Computed values

MgCdSe<sub>2</sub> (Pna2<sub>1</sub>, no. 33), temperature: 300 | Boltzmann equation in r²SCAN | isotropic average of the lattice thermal conductivity at 300 K at the r2SCAN level: 4.8 W m⁻¹ K⁻¹ | κ<sub>lat</sub> along the lowest-conductivity axis (T = 300 K, BTE, r²SCAN): 4.49 W m⁻¹ K⁻¹ | ratio of maximum to minimum directional lattice thermal conductivity at 300 K from the Boltzmann transport equation with the r2SCAN functional: 1.17 | ⟨Γ/ω⟩ (phonon BTE, r2SCAN, 300 K): 1.10 % | wave-like tunneling fraction of the lattice thermal conductivity at 300 K from the Boltzmann transport equation with r2SCAN: 1.94 %
K<sub>3</sub>Ba<sub>4</sub>AgZr<sub>4</sub>Nb<sub>4</sub>O<sub>24</sub> (P-43m, no. 215), temperature: 300 | Boltzmann equation in r²SCAN | isotropic average of the lattice thermal conductivity at 300 K at the r2SCAN level: 3.9 W m⁻¹ K⁻¹ | κ<sub>lat</sub> along the lowest-conductivity axis (T = 300 K, BTE, r²SCAN): 3.90 W m⁻¹ K⁻¹ | ratio of maximum to minimum directional lattice thermal conductivity at 300 K from the Boltzmann transport equation with the r2SCAN functional: 1.00 | mean phonon Γ/ω (r2SCAN, 300 K): 3.4 %